Computed values

Task: estimate the r2SCAN result for Cu5NbO4 [P4/n].
Answer: density 6.10 g/cm³, energy above competing phases 306 meV/atom, cohesive energy 4.66 eV/atom and states at Fermi level 0.06 per eV per atom

Task: estimate the r2SCAN+rVV10 result for thallium plutonium bromide (TlPu3Br8) [#166].
Answer: states at Fermi level with spin-orbit coupling 0.64 per eV per atom

Q: What does r2SCAN give for PbGeO3 [#36]?
A: The magnetic moment is 0.00 μB/atom.

Q: What does r2SCAN+U give for inverse spinel NiFe2O4 [#74]?
A: The highest phonon frequency is 701 cm-1, the mean phonon frequency is 363 cm-1, the Debye temperature of the mean phonon frequency is 696 K, the widest phonon gap is 31 cm-1, the zero point energy is 67.5 meV/atom and the isochoric specific heat at 298 K is 0.570 J/(g K).

Task: estimate the r2SCAN with HSE06 band edges result for a Li substitutional on Cd (Li(Cd)) in Ag2CdZn3Ga2S8 [#1] (in the growth that favours it most) (remark: further charges may be stable).
Answer: formation energy with Fermi level in mid gap 0.02 eV

Task: estimate the PET-OMat-S (machine-learned potential) result for intermetallic SrMg3Pd2 [#191] (remark: without LO-TO splitting).
Answer: highest zone-center phonon 337 cm-1

Q: What does r2SCAN give for magnesium nickel iridium arsenide (Mg2NiIrAs2) [#72]?
A: The sizes of spin moments (with spin-orbit coupling, Ni) is 0.29 μB.

Task: estimate the r2SCAN result for thallium indium selenide (TlInSe2) [#166].
Answer: formation energy -0.65 eV/atom

Q: What does r2SCAN give for intermetallic CaIrAl2 [#63]?
A: The interband ε2 (3 eV) is 8.8 and the interband ε2 (5 eV) is 4.8.

Task: estimate the r2SCAN result for Co4Ni8Zn3Ga [Pm-3m].
Answer: shear modulus 51 GPa and Young's modulus 140 GPa

Q: What does HSE06 give for La2AgGa3 [P3m1]?
A: The calculated band gap is 0.00 eV.

Q: What does r2SCAN give for Zr2Ni3Si4 [Cmce]?
A: The states at the Fermi level is 0.35 per eV per atom.

Task: estimate the HSE06 result for Zn4Ta2O9 [P-3c1].
Answer: magnetic moment 0.00 μB/atom

Q: What does r2SCAN+rVV10 give for CaGeN2(110) [I-42d] covered by La2O3(0001) [P-3m1]?
A: The work of separation is 1.57 J/m², the shortest distance across is 1.86 Å and the interface dipole is -0.05 eV.

Q: What does r2SCAN give for Cu2ZnSiTe2S2 [Fmm2] (at 300 K)?
A: The frequency below which heat is carried in 100 nm grains (50%) is 45 cm-1 and the frequency below which heat is carried in 100 nm grains (90%) is 79 cm-1.

Q: What does r2SCAN give for potassium rubidium lead phosphide (K3RbPbP2) [#160]?
A: The density is 2.831 g/cm³, the mean distance to the nearest neighbour is 3.098 Å, the lattice constant a is 5.700 Å, the lattice constant c is 29.51 Å and the mean distance from the Pb site to its 2 nearest neighbours is 2.664 Å.